DFT results

Calculations on TaOs₈C (Cmcm) with DFT (r2SCAN) yield a conventional cell volume of 548.4 Å³ and a number of formula units Z of 4.
Calculations on CdHg₅Se₅S (Pm) with DFT-PBE yield a conventional cell volume (Z = 1) of 358.3 Å³.
Calculations on LaB₆ (lanthanum hexaboride) (Pm3̄m) with DFT (r2SCAN) yield a conventional cell volume (Z = 1) of 71.59 Å³.
With SevenNet-l3i5 (machine-learned potential), we obtain for ordered Ga₀.₇₅Al₀.₂₅P (Amm2) a conventional cell volume of 333.0 Å³ and a number of atoms in the cell of 16.
Calculations on Co₂CrAl (Fm3̄m) with DFT-PBE yield a conventional cell volume of 185.9 Å³ and a number of atoms in the cell of 16.
Calculations on Cd₃Mg₃S₄Se₂ (C2/m) with DFT-PBEsol yield a conventional cell volume of 469.3 Å³ and a number of atoms in the cell of 24.
With DFT-PBEsol, we obtain for SrSi₂ (strontium disilicide) (P3̄m1) a conventional cell volume of 68.30 Å³ and a number of formula units Z of 1.
Calculations on ordered Pt₅Sn₀.₅Ge₀.₅ (P1̄) with DFT (r2SCAN) yield a conventional cell volume (12 atoms) of 187.9 Å³.
Calculations on NbW₂MoSe₈ (P3m1) with PBE+D3(BJ) yield a conventional cell volume of 241.4 Å³, a number of atoms in the cell of 12 and a volume per atom of 20.12 Å³.
With RPBE, we obtain for Cs₂CrO₄ (cesium chromate) (Pnma) a conventional cell volume of 703.6 Å³ and a number of atoms in the cell of 28.
Calculations on Mn₃Pd₃Pt₂Ni₂ (P4mm) with hybrid DFT (HSE06) (remark: doubtful: it relaxed to a cell whose proportions differ from the given one's by over 8%) yield a conventional cell volume (Z = 1) of 144.1 Å³.
Calculations on Y₂AlSi₂ (Immm) with DFT (r2SCAN) yield a conventional cell volume (10 atoms) of 203.6 Å³ and a volume per atom of 20.36 Å³.
With DFT (r2SCAN), we obtain for Na₄CaPbIn₂SeS₇ (Pm) a conventional cell volume of 355.5 Å³ and a number of formula units Z of 1.
Calculations on chalcopyrite zinc germanium arsenide with hybrid DFT (HSE06) yield a conventional cell volume (Z = 4) of 363.6 Å³.
Calculations on Sc4AsTeSeS (P2/m) with MACE-MPA-0 (machine-learned potential) yield a conventional cell volume of 168.4 Å³, a number of atoms in the cell of 8 and a volume per atom of 21.05 Å³.
Calculations on UPdSb₂ (P4/nmm) with hybrid DFT (HSE06) (remark: not the ground state; doubtful) yield a conventional cell volume (Z = 2) of 184.7 Å³ and a volume per atom of 23.09 Å³.